DFT results

| formula | space group | functional | result |
|---|---|---|---|
| GeO5RuSr | C2/c | r2SCAN meta-GGA | electron density-of-states effective mass 1.6 m_e; effective density of states at the conduction band edge at 300 K 5e+19 cm^-3; energy offset of the next same-spin conduction band 0.00 eV; hole effective mass m_p* 5.1 m_e; hole density-of-states effective mass 5.6 m_e; effective density of states in the valence band at 300 K 3.3e+20 cm^-3 |
| Sr2AuP | R3m | HSE06 hybrid DFT | computed E_gap 0.86 eV |